ZrCo6Ge6 [P6/mmm] | r²SCAN | mean Bader atomic volume of zirconium: 13.2 Å³ | mean Bader atomic volume of cobalt: 11.3 Å³ | mean Bader atomic volume of germanium: 14.5 Å³
Sr3Cu11 [Immm] | r²SCAN | mean Bader atomic volume of strontium: 19.7 Å³ | mean Bader atomic volume of copper: 17.6 Å³